According to PBEsol+DMFT, tetragonal RuAl<sub>2</sub> (I4/mmm) (-2% uniaxial strain along [110]) has a Sommerfeld coefficient γ of 0.528 mJ/(mol K²).